[PBEsol] rhombohedral Al₄C₃ in R3̄m, rhombohedral: wavenumber of the lowest-lying optical phonon at the Brillouin zone centre (negative if imaginary) = 167.8 cm-1, direction-averaged lattice contribution to the thermal conductivity at 300 K = 26.06 W/mK, in-plane (⊥ c) lattice thermal conductivity at 300 K = 26.79 W/mK, κL along the c axis at 300 K = 24.59 W/mK, Tr(κL)/3 at 300 K with zero isotopic mass variance = 26.11 W/mK